* Ba2 Ga3 In1 Sn4 [P4̄m2]: DFT (r2SCAN) nearest neighbours (Ga–Sn) 2.72 Å, nearest neighbours (In–Sn) 2.93 Å, nearest neighbours (Ba–Sn) 3.69 Å
* silver dimolybdate [P1̄]: DFT (r2SCAN) nearest neighbours (Mo–O) 1.70 Å, nearest neighbours (Ag–O) 2.24 Å